DFT results

h-Fe3O4 (space group #63)
functional: r²SCAN
unit cell volume (Z = 4): 269.1 Å³

PbCuPF (space group #123)
functional: GGA-PBE
unit-cell volume: 78.24 Å³
number of atoms in the cell: 4